Crystal & Symmetry & Case & Theory & Remark & Result \\
\hline
Y-Ir-Al compound Y2Ir2Al & Immm & - & r2SCAN meta-GGA & - & principal EFG component Vzz at the Y site -6.75 ×10²¹ V/m²; (Vxx − Vyy)/Vzz at the Y site 0.25; principal EFG component Vzz at the Al site 4.92 ×10²¹ V/m²; (Vxx − Vyy)/Vzz at the Al site 0.52; Al quadrupolar coupling magnitude 17.4 MHz; max. NQR freq. (Al) 4.99 MHz \\
B3 Bi1 Cd4 O10 & Cm & - & r2SCAN meta-GGA & - & m*h (∥ [10−1]) 2.2 m₀; hole eff. mass (21° from ab-plane normal) 5.1 m₀; hole effective mass along b 6.9 m₀ \\
F7 Sb2 & P21/m & H interstitial defect & r2SCAN+rVV10 with HSE06 band edges & - & number of singly occupied orbitals in the +1 charge state 0.00; number of singly occupied orbitals in the 0 charge state 1; number of singly occupied orbitals in the -1 charge state 0.00 \\
CaAu2Ga & P63/mmc & - & r2SCAN meta-GGA & - & reflectance dip wavelength 430 nm; reflectance at the dip minimum 39 % \\
Au-Sn compound AuSn3 & I4/mmm & - & r2SCAN meta-GGA & - & electronic DOS at the Fermi energy 0.34 per eV per atom \\
lithium nickel silicide Li2NiSi3 & P63/mmc & - & r2SCAN meta-GGA & - & real relative permittivity (n² − k²) at 633 nm 2.6; optical dielectric constant (imaginary part, 633 nm) 34 \\
m-ZrO2 & - & F–Ga complex (F(O)–Ga(Zr)) & HSE06 hybrid DFT & the host may rearrange around F_O–Ga_Zr(+2); the host may rearrange around Ga_Zr(+2) & pairing energy (energy cost of separating the pair) for Fermi level at the host's own trapped hole's level -0.03 eV \\
Mn7SiO12 & I41/acd & - & HSEsol & - & bulk modulus K 204 GPa \\
lithium barium neptunium nitride LiBaNpN3 & Cmcm & - & r2SCAN shifted to the HSE06 gap & - & calculated optical absorption onset relative to Eg 0.31 eV; absorption threshold for vertical transitions at α = 10 μm⁻¹ 3.11 eV; 589 nm absorption coefficient due to k-conserving transitions 0.00 per μm; ideal solar cell efficiency for a 0.5 μm thick absorber with direct absorption only 7.9 % \\
La4 O22 Si4 V5 & P-1 & - & r2SCAN+U & - & magnetization M 0.3 μB per atom \\
La2Ni3Ir & R-3m & - & r2SCAN meta-GGA & - & Ni–Ni nearest-neighbor distance 2.59 Å; dNN(Ni–Ir) 2.64 Å; dNN(La–Ir) 3.05 Å \\
rubidium sodium iridium hydride Rb2NaIrH6 & Fm-3m & - & r2SCAN meta-GGA & - & convex hull distance ΔE_hull 26 meV atom⁻¹; cohesive energy 2.80 eV per atom; mass density 4.56 g/cm³; formation energy with SOC -0.425 eV per atom \\
Cu1 Ge1 In1 Se4 & I-4 & hole transport & HSE06 with spin–orbit coupling & - & max. power factor/τ (T = 300 K) 14 ×10¹⁰ W/(m K² s); max. power factor/τ (T = 600 K) 38 ×10¹⁰ W/(m K² s); max. power factor/τ (T = 900 K) 57 ×10¹⁰ W/(m K² s) \\
Ba-Ag-Au-Al compound Ba2Ag2Au4Al & I4/mmm & - & r2SCAN meta-GGA & - & calculated bandgap 0.0 eV \\
Sc-Ir-Zn compound Sc3IrZn2 & Cmmm & - & r2SCAN meta-GGA & - & ε2^inter(3 eV) 12; ε2^inter(5 eV) 11 \\
Sc-Mg-Rh-Ga compound Sc2MgRh4Ga & R-3m & - & r2SCAN meta-GGA & - & Mg quadrupolar coupling magnitude 0.650 MHz; max. NQR freq. (Mg) 0.195 MHz; principal EFG component Vzz at the Ga site -0.94 ×10²¹ V/m²; (Vxx − Vyy)/Vzz at the Ga site 0.00; Ga quadrupolar coupling magnitude 3.88 MHz; max. NQR freq. (Ga) 1.94 MHz \\